DFT results

With HSE06 hybrid DFT, we obtain for SnNaBr3 (Cmc21) a calculated E_gap of 3.01 eV.
With r²SCAN+U, we obtain for FeSbO4 (I-4m2) an E above hull of 48 meV per atom, a D_calc of 5.39 g cm⁻³ and a ΔEf with SOC of -1.639 eV per atom. In the lab, FeSbO4 (rutile, P42/mnm) shows a density of 6 g/cm³ (powder).
With r2SCAN meta-GGA, we obtain for PdNa2F6 (P321) a distance between the nearest palladium and fluorine atoms of 1.91 angstrom and a distance between the nearest sodium and fluorine atoms of 2.21 angstrom.
With r²SCAN+rVV10, we obtain for SnAuGeAs (R3m) a color coordinate L* of 72, a color coordinate a* of -4, a b* (CIELAB color) of 4 and a C* of 6.
Calculations on NiRhSc2 (P4/mmm) with r2SCAN meta-GGA (remark: without LO-TO splitting) yield a highest Γ-point phonon frequency of 310 cm⁻¹.
With r²SCAN+rVV10, we obtain for CrSiSe3 (R-3) a C11 of 133 GPa, a C12 of 32.1 GPa, a C13 of 11.8 GPa, a C33 of 34.2 GPa, a C44 of 8.5 GPa and a C14 of 0.0 GPa.
With r²SCAN+rVV10, we obtain for Cs4TlCl6 (R-3) an E above hull of 23 meV per atom, a cohesive energy (E_coh) of 3.21 eV per atom, a D_calc of 3.88 g cm⁻³ and a ΔEf with SOC of -1.988 eV per atom.
Calculations on PtCaSb (Pnma) with r2SCAN meta-GGA yield a mean imaginary dielectric constant ε₂ due to interband transitions at wavelengths of 800 to 2500 nm of 18.
With r2SCAN meta-GGA, we obtain for SnAlAu (C2/m) an average volume per atom of 20.6 A^3/atom.
Calculations on free carriers (electrons) in BiTlTe2 (R-3m) with r²SCAN with spin–orbit coupling (remark: The undoped crystal's own electrons and holes change the coefficient by 10 μV/K or more up to 10¹⁹ per cm³ at 300 K, up to 10¹⁹ at 600 K and up to 10²⁰ at 900 K, and the second set's often at heavier doping and lower temperature too. Those values hang on the gap, and on giving electrons and holes the same relaxation time. r2SCAN usually makes a gap too narrow. HSE06 gives these bands a gap of 0.05 eV) yield a Seebeck coefficient S at T = 900 K and doping concentration 1e+18 cm⁻³ of -10 uV/K, a Seebeck coefficient S at T = 900 K and doping concentration 1e+19 cm⁻³ of -37 uV/K, a Seebeck coefficient S at T = 900 K and doping concentration 1e+20 cm⁻³ of -153 uV/K and a Seebeck coefficient S at T = 900 K and doping concentration 1e+21 cm⁻³ of -86 uV/K.
With r2SCAN meta-GGA, we obtain for LaSr2SbO6 (R-3) a one-dimensional rms displacement of Sr atoms at 298 K of 0.104 angstrom, a one-dimensional rms displacement of La atoms at 298 K of 0.075 angstrom, a one-dimensional rms displacement of Sb atoms at 298 K of 0.060 angstrom and a one-dimensional rms displacement of O atoms at 298 K of 0.113 angstrom.
With r²SCAN+rVV10, we obtain for BiGeTe3 (P21/m) a shear elastic modulus of 9.9 GPa, a Young's modulus of elasticity of 26.9 GPa, a lateral contraction ratio ν of 0.36, a D_calc of 6.98 g cm⁻³, a bulk modulus under hydrostatic loading of 30.3 GPa and a universal anisotropy factor AU of 2.1.
With r2SCAN meta-GGA, we obtain for CuPt-ordered In0.5Al0.5P (R3m) (at 1 GPa) a cell parameter a of 4.001 angstrom, a c of 19.65 angstrom, a D_calc of 3.727 g cm⁻³, an average nearest-neighbor distance ⟨dNN⟩ of 2.401 angstrom, a minimum first-shell distance around P of 2.345 angstrom and a longest center-to-vertex distance in the P coordination polyhedron of 2.547 angstrom.
With r2SCAN meta-GGA, we obtain for La3LuBeS7 (P63) an average self-force constant of La of 107 N/m, an average self-force constant of Lu of 186 N/m, an average self-force constant of Be of 106 N/m and an average self-force constant of S of 105 N/m.
With r2SCAN meta-GGA, we obtain for filled skutterudite SnCo4Sb12 a density of states at the Fermi energy of 0.36 per eV per atom.
Calculations on Zn4RhIrMg2 (Amm2) with HSE06 hybrid DFT yield a calculated E_gap of 0.00 eV.
With DFT (PBEsol), we obtain for InCuNi2 (I4/mmm) a formation energy from the elements of -0.09 eV per atom.
Calculations on CF4 phase II with a fit to the RPA's screening (on r²SCAN's bands) yield a screening parameter μ of 1.51 Å⁻¹.
Calculations on Co19Zr5P12 (P-62m) with r2SCAN meta-GGA yield an average Zr Bader charge of 1.75 e, an average Co Bader charge of 0.03 e and an average P Bader charge of -0.77 e.
With r2SCAN meta-GGA, we obtain for RhZn6 (Cmmm) an unscreened free-carrier plasma energy ħω_p of 5.63 eV, a lowest principal unscreened plasma frequency of 4.98 eV, a lowest plasmon excitation energy of 13.66 eV, a quasi-static Q_LSPR (−ε1/ε2) at 633 nm of 0.07, a solar absorptance of an opaque sample of 38 % and a VLT (10 nm film) of 29 %.
With r²SCAN with HSE06 band edges, we obtain for the Se_Sb defect in AlPd2Hf2Sb (I-42d) (at the chemical potential limit most favorable to the defect) a formation energy ΔEf with the Fermi level at the center of the bandgap of 1.77 eV.
With r2SCAN meta-GGA, we obtain for AlGd (Cmcm) a NN Al–Al separation of 2.69 angstrom and a distance between the nearest gadolinium and aluminum atoms of 3.09 angstrom.
With r²SCAN+rVV10, we obtain for Pm-3m LaAlO3(110), distorted by relaxation, on graphene (remark: this method missed its lab check) a bulk static εzz of the film material (z along the film normal) of 29.5 and a bulk-crystal electronic permittivity of the film material in the film's out-of-plane direction of 4.48.
Calculations on CuHF3 (P21/c) with r2SCAN meta-GGA yield a net spin moment of 0.00 μ_B/atom.
With r2SCAN meta-GGA, we obtain for AcHF4 (Cmcm) a me* along b of 0.54 m₀, an electron effective mass along [001] of 0.61 m₀ and an effective mass of electrons along the crystallographic a axis of 0.62 m₀.
Calculations on C7H5Cl2NO (Cc) with r²SCAN+rVV10 yield a mean C Bader volume of 9.2 Å³, a mean H Bader volume of 5.6 Å³, a mean O Bader volume of 17.8 Å³, a mean N Bader volume of 13.9 Å³ and a mean Cl Bader volume of 30.7 Å³.
With r2SCAN meta-GGA, we obtain for the Ni2Si/SiGe(110) contact an interface energy E_int of 1.22 J/m2.
Calculations on MgBaSbF7 (P21/c) with r2SCAN meta-GGA yield a mh* along b of 6.0 m₀, a hole effective mass at 6° from the c axis of 10 m₀ and a hole effective mass at 6° from the normal to the bc plane of 42 m₀.
With r2SCAN meta-GGA, we obtain for PdRbF4 (C2/c) a per-atom electron population of the occupied Rb(4p) states of 6.0, a centre of gravity of the occupied Rb 4p states with respect to the top of the valence band of -8.89 eV, a per-atom electron population of the occupied Pd(4d) states of 7.9, a centre of gravity of the occupied Pd 4d states with respect to the top of the valence band of -2.86 eV, a per-atom electron population of the occupied F(2p) states of 5.6 and a centre of gravity of the occupied F 2p states with respect to the top of the valence band of -3.72 eV.
Calculations on Cs3Au2Cl (Immm) with DFT (PBEsol) yield a formation energy from the elements of -0.74 eV per atom.
Calculations on a film of Rh(111) on AgScSe2(10-12) with r²SCAN+rVV10 with HSE06 band edges (remark: this method failed a lab check: a barrier's change between two metals on one substrate) yield an n-type Schottky barrier height of 0.542 eV and a p-type Schottky barrier height of 0.809 eV.
Calculations on cubic antiperovskite Mg3NAs with r²SCAN+SOC yield an average volume per atom of 14.9 A^3/atom.